1. CdHg3MgSe5 in #44, pressure: 4.5 GPa: EV93 median energy of the optical transitions 4.429 eV
2. AuCuAl2Te4 in I-42m: PET-OMAD-S+D3(BJ) (machine-learned potential) lowest optical phonon at the zone centre (negative if imaginary) 19.21 cm⁻¹
3. Ag3PbSe4 in #121: r2SCAN+rVV10 volume 27 Å³/atom
4. Zr4AlSi in #97: r2SCAN bulk modulus 117 GPa
5. Na2CeVF8 in #10: r2SCAN+U energy above hull 81 meV/atom, density 4.00 g/cm³
6. LaRu2SiAs in #107: r2SCAN shear modulus 83.4 GPa, Young's modulus 206 GPa, Poisson ratio 0.23, density 8.10 g/cm³, hydrostatic bulk modulus 122 GPa, universal anisotropy index 0.43
7. Ba3SrAu2O4I2 in Cm: HSE06 (remark: doubtful: it includes the strain energy of another functional's geometry) energy of mixing from Ba2AuO2I and Sr2AuO2I in the R-3m structure 5.346 meV/atom
8. AgSnO(AsO4) in #15: r2SCAN highest phonon frequency 895 cm-1, highest longitudinal phonon frequency at gamma 879 cm-1, mean phonon frequency 358 cm-1, Debye temperature of the mean phonon frequency 686 K, widest phonon gap 180 cm-1, zero point energy 66.5 meV/atom
9. MgHfIr2 in #123, zinc incorporated on the magnesium sublattice, 1 out of 8: r2SCAN substitution energy 0.4 eV
10. Tl2Ta2O7 in Fd-3m: r2SCAN permittivity at 633 nm (ε1) 3.9, permittivity at 633 nm (ε2) 0.09
11. InGa3BBi5 in #160: HSE03 density of states within about 0.2 eV of the Fermi level 0.101 states/eV per atom
12. YbCoGe2 in Cmcm: r2SCAN rms displacement at 298 K (Ge, a) 0.110 Å, rms displacement at 298 K (Ge, b) 0.088 Å, rms displacement at 298 K (Ge, c) 0.087 Å